NiPt3S4 (space group Fmmm) | TM | unit-cell volume: 565.0 Å³ | number of atoms in the cell: 32 | volume per atom: 17.66 Å³
Co2Sc2Se5 (space group R-3m) | r²SCAN+rVV10 | unit-cell volume (hexagonal axes): 597.2 Å³ | number of atoms in the cell: 27 | volume per atom: 22.12 Å³
InGaAlP3 (space group #8) | PET-OMat-S (machine-learned potential) | unit-cell volume: 270.6 Å³ | number of formula units Z: 2 | volume per atom: 22.55 Å³
KNa2RuCl6 (space group #146) | r²SCAN+rVV10 | unit-cell volume (hexagonal axes, Z = 3): 749.1 Å³ | volume per atom: 24.97 Å³
Cd4HgSSe4 (space group #160) | DFT (PBEsol) | unit-cell volume (hexagonal axes): 826.6 Å³ | number of atoms in the cell: 30
Cd3BiClI2 (space group #6) | r2SCAN meta-GGA | unit-cell volume (7 atoms): 273.7 Å³ | volume per atom: 39.10 Å³
LiSr2RhH6 (space group P4/mmm) | DFT (PBEsol) | unit-cell volume: 106.6 Å³ | number of formula units Z: 1
WReAl (space group P4mm) | r2SCAN meta-GGA | unit-cell volume (Z = 2): 89.34 Å³ | volume per atom: 14.89 Å³
Al2B4As3PSb2 (space group #8) | DFT (PBEsol) | unit-cell volume: 424.2 Å³ | number of formula units Z: 2 | volume per atom: 17.68 Å³
β-quartz GeO2 | DFT (PBEsol) | unit-cell volume: 147.4 Å³ | number of formula units Z: 3 | volume per atom: 16.38 Å³
RbSbTe2 (space group #160) | HSE03 | unit-cell volume (hexagonal axes): 450.5 Å³ | number of atoms in the cell: 12
Y2Ir6B (space group #225) | PET-OMat-S (machine-learned potential) | unit-cell volume (36 atoms): 561.3 Å³
alpha-BeCl2 (space group #72) | PET-MAD (a learned potential that was trained on r²SCAN), at its own relaxed structure and not DFT's | unit-cell volume: 277.8 Å³ | number of atoms in the cell: 12
Ta2Cr3Si (space group #194) | optB88-vdW | unit-cell volume (Z = 2): 164.9 Å³
ferroelectric LiNbO3 | PBE+D3 | unit-cell volume (hexagonal axes): 316.5 Å³ | number of formula units Z: 6
La3FeAl2O9 (space group #123) | DFT (PBE) | unit-cell volume (Z = 1): 167.7 Å³ | volume per atom: 11.18 Å³
Mg3S2 (space group R32) | DFT-LDA | unit-cell volume (hexagonal axes, Z = 3): 310.3 Å³
EuPb3 (space group #123) | DFT (PBEsol) | unit-cell volume (Z = 1): 114.3 Å³
CaGa2SiN4 (space group #121) | r2SCAN meta-GGA | unit-cell volume (16 atoms): 186.9 Å³
fcc Zr | PET-OMAD-S (machine-learned potential) | unit-cell volume: 88.85 Å³ | number of atoms in the cell: 4
CaZrNb2O8 (space group #119) | r2SCAN meta-GGA | unit-cell volume (24 atoms): 332.8 Å³
Pt4AgTi5 (space group #47) | DFT (PBEsol) | unit-cell volume: 151.9 Å³ | number of formula units Z: 1
Pb2CGe (space group R3m) | DFT (PBEsol) | unit-cell volume (hexagonal axes, 12 atoms): 296.4 Å³ | volume per atom: 24.70 Å³
ZnCu2O3 (space group #59) | MACE-MPA-0 (machine-learned potential) | unit-cell volume (12 atoms): 129.6 Å³